Formula; Space group; Functional; Unit-cell volume (12 atoms) [Å³]
Nb4IrRhAl6; P-3m1; PET-OMAD-S (machine-learned potential); 183.1